bismuth manganese trioxide (BiMnO3) (space group #99)
functional: rev-vdW-DF2
cell volume (5 atoms): 60.78 Å³
volume per atom: 12.16 Å³

Al3InN3P (space group #38)
functional: PET-OMat-S (machine-learned potential)
cell volume (Z = 2): 223.8 Å³